CsTl₂(CO₃)₂ in No. 2 / r²SCAN / light transmittance τv of a 10 nm layer 86 % / energy width ΔE of the hyperbolic window 0.60 eV / average interband contribution to Im(ε) in the 800–2500 nm range 1.2
Y6PN2S3 in C2/m / r²SCAN / light transmittance τv of a 10 nm layer 80 % / energy width ΔE of the hyperbolic window 0.00 eV / average interband contribution to Im(ε) in the 800–2500 nm range 14
Sr₂AgO₃ (strontium silver oxide) in No. 71 / r²SCAN / light transmittance τv of a 10 nm layer 90 % / energy width ΔE of the hyperbolic window 1.84 eV / average interband contribution to Im(ε) in the 800–2500 nm range 0.00
LaCH in No. 12 / r²SCAN / light transmittance τv of a 10 nm layer 65 % / energy width ΔE of the hyperbolic window 0.00 eV / average interband contribution to Im(ε) in the 800–2500 nm range 18